First-principles data

## HfTi3C2As2 (space group P3m1)
DFT-r2SCAN results
remark: metallic, and in good metals electrons carry most of the heat
electronic contribution to the thermal conductivity at 300 K (Wiedemann–Franz law): 14 W/(m K)
K/μ: 2.02
longitudinal sound velocity: 6.32 km/s
transverse speed of sound: 3.45 km/s
average elastic wave velocity v_m: 3.85 km/s
Debye temperature θ_D: 476 K
minimum lattice contribution to the thermal conductivity: 1.3 W/(m K)

## Zr2GaN (space group P6_3/mmc)
DFT-r2SCAN results
remark: metallic, and in good metals electrons carry most of the heat
electronic contribution to the thermal conductivity at 300 K (Wiedemann–Franz law): 25 W/(m K)
K/μ: 1.58
longitudinal sound velocity: 6.47 km/s
transverse speed of sound: 3.79 km/s
average elastic wave velocity v_m: 4.20 km/s
Debye temperature θ_D: 496 K
minimum lattice contribution to the thermal conductivity: 1.2 W/(m K)

## Ba2Sb (space group I4/mmm)
r²SCAN+rVV10 results
remark: metallic, and in good metals electrons carry most of the heat
κ_e at 300 K (Wiedemann–Franz, r2SCAN): 6.6 W/(m K)
K/μ: 1.59
longitudinal sound velocity: 3.08 km/s
transverse speed of sound: 1.80 km/s
average elastic wave velocity v_m: 2.00 km/s
Debye temperature θ_D: 170 K
minimum lattice contribution to the thermal conductivity: 0.30 W/(m K)

## Fe6Si (space group R-3m)
DFT-r2SCAN results
remark: metallic, and in good metals electrons carry most of the heat
electronic thermal conductivity at 300 K from the Wiedemann–Franz law (PBEsol): 28 W/(m K)
K/μ: 2.67
longitudinal sound velocity: 5.73 km/s
transverse speed of sound: 2.87 km/s
average elastic wave velocity v_m: 3.21 km/s
Debye temperature θ_D: 424 K
minimum lattice contribution to the thermal conductivity: 1.3 W/(m K)

## Ti4In3 (space group P6/mmm)
DFT-r2SCAN results
remark: metallic, and in good metals electrons carry most of the heat
electronic contribution to the thermal conductivity at 300 K (Wiedemann–Franz law): 29 W/(m K)
K/μ: 1.33
longitudinal sound velocity: 5.39 km/s
transverse speed of sound: 3.31 km/s
average elastic wave velocity v_m: 3.65 km/s
Debye temperature θ_D: 407 K
minimum lattice contribution to the thermal conductivity: 0.94 W/(m K)

## Ti5Al2C3 (space group R-3m), at T = 300 K
DFT-r2SCAN results
remark: metallic, and in good metals electrons carry most of the heat; the lattice part leaves out scattering by electrons, so may be too high
electronic contribution to the thermal conductivity at 300 K (Wiedemann–Franz law): 46 W/(m K)
lattice contribution to the thermal conductivity: 28 W/(m K)
k_L (no isotope scattering): 31 W/(m K)
phonon thermal conductivity for a grain size of 100 nm: 18 W/(m K)
thermal diffusivity due to phonons: 12 mm²/s
constant-volume heat capacity: 2.39 MJ/(m³ K)
anharmonic linewidth/frequency (heat-capacity-weighted, %): 0.42

## CuAu-I-type MnIr, at T = 300 K
DFT-r2SCAN results
remark: metallic, and in good metals electrons carry most of the heat; the lattice part leaves out scattering by electrons, so may be too high
electronic thermal conductivity at 300 K from the Wiedemann–Franz law (PBEsol): 78 W/(m K)
lattice contribution to the thermal conductivity: 17 W/(m K)
k_L (no isotope scattering): 17 W/(m K)
phonon thermal conductivity for a grain size of 100 nm: 11 W/(m K)
thermal diffusivity due to phonons: 6.1 mm²/s
constant-volume heat capacity: 2.86 MJ/(m³ K)
anharmonic linewidth/frequency (heat-capacity-weighted, %): 0.77

## La2NiSb4 (space group P-4m2)
r²SCAN+rVV10 results
remark: metallic, and in good metals electrons carry most of the heat
κ_e at 300 K (Wiedemann–Franz, r2SCAN): 19 W/(m K)
longitudinal sound velocity: 4.03 km/s
minimum lattice contribution to the thermal conductivity: 0.51 W/(m K)